Calculations on γ-lithium iron(III) oxide (I41/amd, no. 141) with r2SCAN+U yield a net magnetic moment per f.u. of 0.00 Bohr magnetons.
Calculations on tetragonal KScTe4 (P4/nbm, no. 125) with r2SCAN meta-GGA yield a net magnetic moment per f.u. of 0.00 Bohr magnetons.